DFT results

Within r²SCAN, HfPd₆Sn (No. 123) is found to have a lowest principal value of ρe-ph at room temperature from the r2SCAN functional of 15.13 micro-ohm cm.